CrNiP (P-62m); SevenNet-l3i5 (machine-learned potential); cell volume V (9 atoms): 102.9 Å³; volume per atom: 11.44 Å³
BaHgO2 (R-3m); r²SCAN; cell volume V (hexagonal axes, Z = 3): 286.0 Å³
TiSeHBr (R3m); HSE06+D3; cell volume V (hexagonal axes, 12 atoms): 200.5 Å³
In8As3Sb5 (R3m); r²SCAN; cell volume V (hexagonal axes): 1569 Å³; number of formula units Z: 3